We ran DFT (r2SCAN) on hexagonal In2SnN (indium tin nitride) (P63/mmc) and found that its lattice parameter a is 3.403 Å, its lattice constant c is 16.00 Å, its crystallographic density Dx is 7.499 g/cm³ and its average distance from each atom to its closest neighbor is 2.611 Å. We ran r2SCAN with HSE06 band edges on a Be-on-C substitution in 4H-carborundum (P63mc) (2a site at (0, 0, 0.19)) (remark: further charges may be stable) and found that its E(3+/4+) - E_VBM is 0.76 eV, its E_CBM - E(3+/4+) is 2.38 eV, its E(2+/3+) - E_VBM is 1.00 eV, its E(0/2+) - E_VBM is 1.11 eV, its E_CBM - E(0/2+) is 2.03 eV and its E(1−/0) - E_VBM is 1.82 eV. When SiC (phase not stated) is measured, the defect level above the valence band is 0.6 eV (for Be, acceptor, simplified-model analysis, Hall measurements). We ran DFT (r2SCAN) on orthorhombic DyMoC2 (dysprosium molybdenum carbide) (Pnma) (remark: metallic, and in good metals electrons carry most of the heat) and found that its B/G is 1.85, its longitudinal sound velocity is 6.32 km/s, its transverse acoustic velocity is 3.54 km/s, its average sound velocity is 3.94 km/s, its Debye temperature TD is 500 K and its κ_min is 1.4 W/mK. When monoclinic Mg2MnTaN4 (magnesium manganese tantalum nitride) (P2/m) is calculated with DFT (r2SCAN), the mean net atomic charge of Mg from Bader analysis is 1.72 e, the mean net atomic charge of Mn from Bader analysis is 1.55 e, the mean net atomic charge of Ta from Bader analysis is 2.56 e and the mean net atomic charge of N from Bader analysis is -1.89 e. When triclinic C15H11F2NO (P-1) is calculated with r2SCAN+rVV10, the E_above_hull is 256 meV per atom, the atomisation energy per atom is 5.23 eV atom⁻¹ and the crystallographic density Dx is 1.52 g/cm³. We ran DFT (r2SCAN) on tetragonal AuSn5P4 (gold tin phosphide) (I4/mmm) and found that its unscreened plasma energy of the conduction electrons is 6.86 eV, its unscreened plasma energy (minimum over polarisation directions) is 4.71 eV, its lowest-energy plasmon is 15.92 eV, its plasmonic figure of merit −ε′/ε″ at 633 nm is 0.47, its absorptance averaged over the solar spectrum in the opaque limit is 27 % and its visible light transmittance of a 10 nm film is 13 %. We ran r2SCAN+U on orthorhombic RbFeF3 (rubidium iron fluoride) (Cmmm) and found that its me* is 39.00 m_e. We ran PET-OMat-S (machine-learned potential) on tetragonal SrZn2GaSi (strontium zinc gallium silicide) (I4mm) and found that its softest optical mode frequency at q = 0 (negative if unstable) is 74.15 1/cm. We ran DFT (r2SCAN) on cubic zinc fluorozirconate (remark: has imaginary modes) and found that its high-frequency dielectric constant is 2.11, its optical refractive index is 1.45, its birefringence magnitude is 0.000, its sub-gap reflectivity R is 0.034, its optical polarizability is 8.41 Å³ per formula unit and its highest longitudinal-optic (LO) polar mode frequency is 645 1/cm. When monoclinic NbPd2Te3 (niobium palladium telluride) (P21/m) is calculated with r2SCAN+rVV10, the atomic volume is 24.6 Å³ per atom. When orthorhombic GeHg2O4 (Fddd) is calculated with DFT (r2SCAN), the bulk modulus B is 69 GPa. We ran DFT (r2SCAN) on triclinic intermetallic ScZr3Sn (P-1) and found that its EFG tensor eigenvalue Vzz for Sc is -2.44 ×10²¹ V/m², its electric field gradient asymmetry η at the scandium nucleus is 0.68, its unsigned quadrupole coupling constant (QCC) of Sc is 13.0 MHz, its maximum scandium nuclear quadrupole resonance (NQR) frequency is 2.65 MHz, its EFG tensor eigenvalue Vzz for Sn is -4.78 ×10²¹ V/m² and its electric field gradient asymmetry η at the tin nucleus is 0.70. When tetragonal intermetallic TiCuAg (I4mm) is calculated with DFT (r2SCAN), the formation energy is 0.01 eV atom⁻¹. When tetragonal intermetallic TiRu3Ga2 (P4/mmm) is calculated with DFT (r2SCAN) (remark: metallic, and in good metals electrons carry most of the heat), the B/G is 2.06, the longitudinal sound velocity is 6.18 km/s, the transverse acoustic velocity is 3.35 km/s, the average sound velocity is 3.74 km/s, the Debye temperature TD is 464 K and the κ_min is 1.2 W/mK. We ran r2SCAN+rVV10 with HSE06 band edges on Fd-3m Si(111) on Pmc21 ScAlN2(010) [wurtzite (10-10)] and found that its valence band offset ΔEv (positive if lower in ScAlN2) is 2.13 eV and its conduction band offset ΔEc (positive if lower in ScAlN2) is -0.97 eV. We ran r2SCAN+rVV10 with HSE06 band edges on a H interstitial defect in monoclinic CdCu2GeSe3Te (Cm) (in the growth limit that most favours this defect) and found that its defect formation energy of the +1 charge state for EF at the valence band edge is 1.23 eV and its defect formation energy of the -1 charge state for EF at the valence band edge is 2.39 eV. We ran DFT (r2SCAN) on monoclinic Ca2GaIrO6 (calcium gallium iridium oxide) (C2/m) and found that its mn* at 13° to the bc-plane normal is 3.2 m_e, its me* at 13° from c is 4.6 m_e and its electron effective mass along [010] is 5.0 m_e. We ran r2SCAN+rVV10 on monoclinic platinous nitrate (Pt(NO3)2) (P21/c) and found that its interlayer spacing in the crystal is 4.50 Å and its shortest interlayer contact is 2.74 Å. When rhombohedral RbAgF6 (rubidium silver fluoride) (R-3m) is calculated with PET-MAD-S 1.6 (machine-learned potential), the formation energy is -1.47 eV atom⁻¹. We ran r2SCAN+U on monoclinic Na2NiOsO6 (sodium nickel osmium oxide) (P21/c) and found that its Bader volume averaged over Na sites is 7.6 Å^3, its Bader volume averaged over Ni sites is 8.4 Å^3, its Bader volume averaged over Os sites is 8.8 Å^3 and its Bader volume averaged over O sites is 12.6 Å^3. We ran r2SCAN + SOC on monoclinic Fr2Zn3F8 (francium zinc fluoride) (C2/m) and found that its hole-band spin splitting is 0.00 meV, its valence-band spin-splitting strength αv is 0.00 eV Å, its spin-orbit-induced spin splitting in the conduction band is 0.00 meV and its linear spin-splitting coefficient of the conduction band is 0.00 eV Å. We ran DFT (r2SCAN) on orthorhombic Rh2InP (rhodium indium phosphide) (Pmmn) and found that its ε1 at 633 nm is -0.22 and its imaginary part of the dielectric constant at a wavelength of 633 nm is 15. We ran hybrid DFT (HSE06) on SrBiGaO5 (C2/c) and found that its calculated band-gap energy is 2.52 eV. We ran DFT (r2SCAN) on orthorhombic Y3AlGe3 (yttrium aluminum germanide) (Cmcm) and found that its unscreened plasma energy of the conduction electrons is 3.12 eV, its unscreened plasma energy (minimum over polarisation directions) is 2.71 eV, its lowest-energy plasmon is 15.18 eV, its absorptance averaged over the solar spectrum in the opaque limit is 50 %, its visible light transmittance of a 10 nm film is 27 % and its bandwidth of hyperbolic dispersion is 0.00 eV. We ran DFT (r2SCAN) on LaHf2Fe9 (R-3m) and found that its plasma frequency is 2.85 eV, its rms Fermi velocity ⟨v_F²⟩^(1/2) is 2.98 ×10⁵ m/s, its product of resistivity and mean free path is 21.0 ×10⁻¹⁶ Ω m², its minimum plasma frequency is 2.73 eV, its maximum plasma frequency is 2.91 eV and its electrical resistivity times electron mean free path (ρ·λ) for transport along the best axis is 19.0 ×10⁻¹⁶ Ω m². We ran r2SCAN+rVV10 and r2SCAN on Y5AgSe8 (F-43m) (remark: signs depend on the cell's orientation) and found that its e14 is 0.02 C/m2. We ran r2SCAN with HSE06's shift on amorphous Se-Ge-Si (40 at.% Ge and 8 at.% Si, balance Se) (remark: a learned potential made the glass; this method failed a lab check: Tauc gap, between like materials) and found that its calculated Tauc band gap is 1.036 eV. When Ba3Mg2Cu2P4 (P-3m1) is calculated with r2SCAN + SOC (remark: The undoped crystal's own electrons and holes change the coefficient by 10 μV/K or more up to 10¹⁸ per cm³ at 300 K, up to 10¹⁹ at 600 K and up to 10²⁰ at 900 K, and the second set's often at heavier doping and lower temperature too. Those values hang on the gap, and on giving electrons and holes the same relaxation time. r2SCAN usually makes a gap too narrow. HSE06 gives these bands a gap of 0.72 eV), the intrinsic Seebeck coefficient along the a axis at 300 K is 129 μV K⁻¹, the intrinsic Seebeck coefficient along the a axis at 600 K is 78 μV K⁻¹, the intrinsic Seebeck coefficient along the a axis at 900 K is 53 μV K⁻¹, the thermoelectric power of the undoped crystal parallel to the c axis at 300 K is -488 μV K⁻¹ and the thermoelectric power of the undoped crystal parallel to the c axis at 600 K is -331 μV K⁻¹. When interstitial Cu in Cs3ZnH5 (I4/mcm) is calculated with r2SCAN with HSE06 band edges, the zero-phonon line energy E_ZPL for capture of a hole by the defect with charge 0 is 2.86 eV, the relaxation energy E_rel (hole capture, initial charge 0) is 1.41 eV, the average vibrational quantum for hole capture by a center of charge 0 is 60 meV, the classical barrier ΔEb for non-radiative hole capture in the 0 charge state is 0.37 eV, the peak photon energy emitted if hole capture by the 0 charge state is radiative is 1.45 eV and the free-to-bound emission linewidth at 300 K (hole capture in charge state 0) is 0.75 eV. We ran r2SCAN+U on tetragonal ferrous chromite and found that its depth of the other spin channel's band edge below the valence band maximum is 1.33 eV and its width of the fully spin-polarized energy window above the CBM is 0.18 eV. We ran DFT (r2SCAN) on CsB3H8 (Cmcm) and found that its elastic stiffness C44 is 2.4 GPa, its elastic stiffness C55 is 3.6 GPa and its elastic stiffness C66 is 5.8 GPa. When Ti3Rh5 (Cmmm) is calculated with DFT (r2SCAN), the plasma frequency is 3.56 eV, the rms Fermi velocity ⟨v_F²⟩^(1/2) is 3.68 ×10⁵ m/s, the product of resistivity and mean free path is 15.6 ×10⁻¹⁶ Ω m², the minimum plasma frequency is 3.32 eV, the maximum plasma frequency is 3.88 eV and the electrical resistivity times electron mean free path (ρ·λ) for transport along the best axis is 12.9 ×10⁻¹⁶ Ω m².